DFT results

Compound  Space group  Method  Conventional cell volume [Å³]  Number of formula units Z
Fe₁₃Ge₃  No. 38  r2SCAN  391.0  2